According to r²SCAN, BaCuF<sub>5</sub> (C2/m) has a conventional cell volume (Z = 2) of 190.0 Å³.
According to MEAM (force field), fcc calcium (Fm-3m) has a conventional cell volume of 173.8 Å³, a number of atoms in the cell of 4 and a volume per atom of 43.45 Å³.
At the r²SCAN level, K3SrNb4O12 (Im-3m) shows a conventional cell volume of 514.0 Å³ and a number of formula units Z of 2.
At the r²SCAN level, Nb<sub>8</sub>AsSe (P4/nmm) shows a conventional cell volume (20 atoms) of 370.2 Å³ and a volume per atom of 18.51 Å³.
According to LDA, PbCdS2 (R-3m) has a conventional cell volume (hexagonal axes, 12 atoms) of 264.6 Å³.
At the r²SCAN level, Ga<sub>2</sub>Al<sub>3</sub>P<sub>5</sub> (Cm) shows a conventional cell volume of 407.7 Å³ and a number of formula units Z of 2.
At the HSE06 level, Co<sub>2</sub>Ni<sub>2</sub>GeSi (P4mm) (remark: doubtful) shows a conventional cell volume of 73.05 Å³ and a number of formula units Z of 1.
According to PBEsol, In<sub>4</sub>GaAs<sub>3</sub>Sb<sub>2</sub> (Cm) has a conventional cell volume of 587.6 Å³ and a number of formula units Z of 2.
According to PBEsol, Ca<sub>4</sub>Ag<sub>2</sub>CN (Amm2) has a conventional cell volume of 326.5 Å³, a number of atoms in the cell of 16 and a volume per atom of 20.41 Å³.
At the r²SCAN level, ScTiSn (P4/nmm) shows a conventional cell volume (Z = 2) of 129.7 Å³.
According to mBEEF, TaSe<sub>2</sub>F (Imma) has a conventional cell volume (Z = 4) of 406.9 Å³.
At the SevenNet-0 (machine-learned potential) level, InGaO<sub>3</sub> (R3c) shows a conventional cell volume (hexagonal axes) of 345.5 Å³ and a number of formula units Z of 6.